hybrid DFT (HSE06) gives IrI2Cl (space group C2/m) a calculated least direct gap of 2.37 eV, a calculated band gap with spin-orbit coupling of 2.25 eV and a calculated least direct gap with spin-orbit coupling of 2.34 eV.